Simulation summary

Compound & Space group & System & Functional & Remark & Result \\
\hline
IrAc$_{2}$Br & No. 166 & - & r2SCAN+rVV10 & - & interband ε2 (0.5 eV) 43; interband ε2 (0.75 eV) 28; interband ε2 (1 eV) 15; interband ε2 (1.25 eV) 8.4; interband ε2 (1.5 eV) 5.3; interband ε2 (2 eV) 4.5 \\
SbClF$_{10}$ & No. 57 & - & r2SCAN+rVV10 & - & mean Bader basin volume (Sb) 8.2 Å³; mean Bader basin volume (Cl) 7.9 Å³; mean Bader basin volume (F) 14.7 Å³ \\
TiAsO$_{4}$F & No. 15 & - & r2SCAN meta-GGA & - & r2SCAN gap without the coupling 3.26 eV \\
ZnHg$_{2}$Se$_{3}$ & No. 9 & negative charge carriers (e⁻) & HSE06 + spin-orbit coupling & - & Seebeck coefficient at 900 K (doping 1e+18 per cm³) -231 μV/K; Seebeck coefficient at 900 K (doping 1e+19 per cm³) -126 μV/K \\
MgCu$_{2}$SiSe$_{4}$ & No. 31 & - & r2SCAN + spin-orbit coupling & - & undoped Seebeck coefficient with scattering by density of states (900 K) -733 μV/K \\
ZnMgYCa & No. 216 & - & r2SCAN meta-GGA & - & mean Bader charge (Ca) 1.26 e; mean Bader charge (Y) 1.14 e; mean Bader charge (Mg) -0.59 e; mean Bader charge (Zn) -1.81 e \\
MnFe$_{3}$Sn$_{2}$P$_{6}$O$_{24}$ & No. 146 & - & r2SCAN+U & - & elastic constant (C15) -5.8 GPa \\
GaV$_{2}$N MAX phase & - & - & PBEsol with the coupling to phonons & - & Sommerfeld coefficient γ 9.74 mJ/(mol K²) \\
PaCs$_{2}$SI$_{5}$ & No. 107 & - & r2SCAN + spin-orbit coupling & - & valence spin splitting 20 meV; valence spin splitting coefficient α 0.08 eV Å; conduction spin splitting 9 meV; conduction spin splitting coefficient α 0.06 eV Å \\
AlSb$_{2}$Te & No. 123 & - & r2SCAN+rVV10 & - & volume 27 Å³/atom \\
InGaAs$_{2}$(112) [P$\bar{4}$m2] [zincblende (110)]/AlInP$_{2}$(100) [P$\bar{4}$m2] [zincblende (110)] junction, coincidence cell 3 & - & - & HSE06 hybrid DFT & not checked against measurements & valence offset (film less substrate) 0.72 eV; conduction offset (film less substrate) -0.87 eV \\
LiInSe2 & Pna21 & Mg on In's site & r2SCAN+rVV10 with HSE06 band edges & - & transition level above valence band (0/-1) 0.55 eV; transition level below conduction band (0/-1) 2.10 eV \\